crystal	theory	result
R-3m KSmS2(10-11) with a R-3m Bi(0001) overlayer	r2SCAN+rVV10	shortest distance across 3.16 Å; interface dipole 0.900 eV
P-62m TaN(11-20) on P4mm BaTiO3(100)	r2SCAN+rVV10	shortest distance across 1.85 Å
P-3m1 AgScSe2(10-12) on P63/mmc LiO(10-10)	r2SCAN+rVV10	shortest distance across 2.08 Å
P4/nmm Ta2Se(001) on Fm-3m HoN(100)	r2SCAN+rVV10	shortest distance across 3.40 Å; interface dipole 0.31 eV
Fm-3m Pt(100) on I41/amd TiO2(112)	r2SCAN+rVV10	shortest distance across 1.99 Å; interface dipole -0.180 eV
P-3m1 MgBr2(0001) with a P63/mmc Co(0001) overlayer	r2SCAN+rVV10	shortest distance across 2.93 Å; interface dipole 1.38 eV
Pm-3m YMg(110) on P41212 MgAs4(103)	r2SCAN+rVV10	shortest distance across 2.53 Å; interface dipole -0.78 eV
P63/mmc BaAgP(10-10) with a P21/m ZrTe3(001) overlayer	r2SCAN+rVV10	shortest distance across 2.84 Å; interface dipole 1.18 eV